Crystal; Symmetry; experimental value; Theory; Remark; K/μ; Speed of sound (longitudinal) [km s⁻¹]; Transverse sound velocity [km s⁻¹]; Debye velocity [km s⁻¹]; Debye temperature [K]; Minimum lattice contribution to the thermal conductivity [W/(m K)]
triclinic C₁₄H₁₄CoN₂O₈; P1̄; -; r²SCAN+rVV10; -; 2.31; 4.94; 2.59; 2.90; 419; 1.3
monoclinic CoIr; C2/m; -; r²SCAN; metallic, and in good metals electrons carry most of the heat; 2.01; 5.20; 2.85; 3.17; 404; 1.1
monoclinic Pd₅Cu₂Au₅; C2/m; -; r²SCAN; metallic, and in good metals electrons carry most of the heat; 3.89; 3.92; 1.71; 1.93; 231; 0.66
ScPd5Al; P4/mmm; -; r²SCAN; metallic, and in good metals electrons carry most of the heat; 2.73; 4.99; 2.48; 2.78; 329; 0.87
La3Ni2Pd2Si4; Immm; -; r²SCAN; metallic, and in good metals electrons carry most of the heat; 2.43; 5.02; 2.59; 2.90; 321; 0.78
orthorhombic CaTiO₃; -; longitudinal speed of sound 8.84 km/s (orthorhombic, polycrystal), transverse speed of sound 5.07 km/s (perovskite, isotropic aggregate value), Debye temperature 750 K (perovskite, from elastic constants, from room-temperature mean sound velocity); r²SCAN; -; 1.69; 9.18; 5.28; 5.86; 781; 2.2
monoclinic SrYAgTe₃; P2₁/m; -; r²SCAN+rVV10; -; 2.03; 3.34; 1.82; 2.03; 192; 0.39
orthorhombic NbCuZnIn; Pmmm; -; r²SCAN; metallic, and in good metals electrons carry most of the heat; 1.91; 5.13; 2.85; 3.17; 374; 0.94
monoclinic CrTa₂Te₂Se₄; Pc; -; r²SCAN+rVV10; metallic, and in good metals electrons carry most of the heat; 1.90; 2.99; 1.66; 1.85; 192; 0.43
monoclinic Sr₃NiInO₆; C2/c; -; r²SCAN+U; -; 1.89; 5.85; 3.26; 3.63; 453; 1.2
tetragonal Mg₆NiMnO₈; P4/mmm; -; r²SCAN+U; -; 1.43; 8.80; 5.30; 5.86; 823; 2.4
tetragonal ScCrPt₆; P4/mmm; -; r²SCAN; metallic, and in good metals electrons carry most of the heat; 2.35; 4.53; 2.36; 2.64; 316; 0.83
monoclinic Cr₂Pd₄Au₃; C2/m; -; r²SCAN; metallic, and in good metals electrons carry most of the heat; 2.95; 4.16; 2.01; 2.26; 268; 0.73
Sr2ScO3Br; P4/nmm; -; r²SCAN+rVV10; -; 1.46; 5.09; 3.05; 3.37; 387; 0.92
orthorhombic Sr₃Ca₁₃; Amm2; -; r²SCAN; -; 1.94; 3.93; 2.17; 2.42; 202; 0.36
Sc3Ir2In4; P-6; -; r²SCAN; metallic, and in good metals electrons carry most of the heat; 2.00; 4.27; 2.34; 2.61; 286; 0.67